Simulation summary

SrAg2O2 (I41/amd) by BEEF-vdW => unit cell volume (Z = 4) 357.2 Å³
ordered Hf0.5Ti0.5S2 (Pmn21, no. 31) by DFT (PBEsol) => volume of the conventional unit cell 254.6 Å³, number of atoms in the cell 12
Hf4C3N (R-3m) by DFT (r2SCAN) => unit cell volume (hexagonal axes) 295.2 Å³, number of formula units Z 3
MnSb (Cmcm, no. 63) by PET-OMat-S (machine-learned potential) (remark: doubtful) => conventional cell volume (8 atoms) 161.1 Å³